La3Zn4Si4 [Immm, No. 71] was studied in r²SCAN, where its volume-normalized absorption cross section of a small nanosphere in water (400–700 nm) equals 12 μm²/μm³ and its volume-normalized absorption cross section of a small nanosphere in water (700–1350 nm) equals 5.0 μm²/μm³. SrNi3Pd4O12 [Im-3, No. 204] was studied in r²SCAN+U, where its volume-normalized absorption cross section of a small nanosphere in water (400–700 nm) equals 13 μm²/μm³ and its volume-normalized absorption cross section of a small nanosphere in water (700–1350 nm) equals 4.3 μm²/μm³. CuMn5S8 [F-43m] was studied in r²SCAN, where its volume-normalized absorption cross section of a small nanosphere in water (400–700 nm) equals 16 μm²/μm³ and its volume-normalized absorption cross section of a small nanosphere in water (700–1350 nm) equals 11 μm²/μm³. Within r²SCAN, CaIn [Pm-3m, No. 221] is found to have a volume-normalized absorption cross section of a small nanosphere in water (400–700 nm) of 24 μm²/μm³ and a volume-normalized absorption cross section of a small nanosphere in water (700–1350 nm) of 6.1 μm²/μm³. Within r²SCAN+rVV10, RuSb4 [C2/c, No. 15] is found to have a volume-normalized absorption cross section of a small nanosphere in water (400–700 nm) of 7.3 μm²/μm³ and a volume-normalized absorption cross section of a small nanosphere in water (700–1350 nm) of 2.1 μm²/μm³. Within r²SCAN, Y3Rh2Ga3 [Cmcm, No. 63] is found to have a volume-normalized absorption cross section of a small nanosphere in water (400–700 nm) of 20 μm²/μm³ and a volume-normalized absorption cross section of a small nanosphere in water (700–1350 nm) of 6.1 μm²/μm³. PuHSe [P-6m2, No. 187] was studied in r²SCAN, where its volume-normalized absorption cross section of a small nanosphere in water (400–700 nm) equals 3.2 μm²/μm³ and its volume-normalized absorption cross section of a small nanosphere in water (700–1350 nm) equals 4.9 μm²/μm³. Within r²SCAN, Mo2NiB2 (molybdenum nickel boride) [P4/mbm, No. 127] is found to have a volume-normalized absorption cross section of a small nanosphere in water (400–700 nm) of 11 μm²/μm³ and a volume-normalized absorption cross section of a small nanosphere in water (700–1350 nm) of 3.8 μm²/μm³. Within r²SCAN, Sr2In3Ge [Cm, No. 8] is found to have a volume-normalized absorption cross section of a small nanosphere in water (400–700 nm) of 12 μm²/μm³ and a volume-normalized absorption cross section of a small nanosphere in water (700–1350 nm) of 4.7 μm²/μm³. Within r²SCAN, ordered SrPd2Sn0.5Ge1.5 [P-4m2, No. 115] is found to have a volume-normalized absorption cross section of a small nanosphere in water (400–700 nm) of 37 μm²/μm³ and a volume-normalized absorption cross section of a small nanosphere in water (700–1350 nm) of 4.2 μm²/μm³. Ta5Ru6Zn [Cmmm, No. 65] was studied in r²SCAN, where its volume-normalized absorption cross section of a small nanosphere in water (400–700 nm) equals 7.3 μm²/μm³ and its volume-normalized absorption cross section of a small nanosphere in water (700–1350 nm) equals 4.5 μm²/μm³. Mn2InC [P6_3/mmc, No. 194] was studied in r²SCAN, where its volume-normalized absorption cross section of a small nanosphere in water (400–700 nm) equals 12 μm²/μm³ and its volume-normalized absorption cross section of a small nanosphere in water (700–1350 nm) equals 3.9 μm²/μm³.